r2SCAN+rVV10 and HSE06 predicts that orthorhombic C12H8Br2MnN4 (Pnnm, orthorhombic) has a wavenumber of the most intense infrared band of 701 cm-1, an absolute infrared intensity of the most intense band of 199 km/mol, a total intensity of the IR-active modes of 1966 km/mol and a highest longitudinal-optic (LO) polar mode frequency of 3224 cm-1.